compound  space group  method  unit cell volume (hexagonal axes, 21 atoms) [Å³]  volume per atom [Å³]
Ag3PS3  R3  r2SCANh  438.9  20.90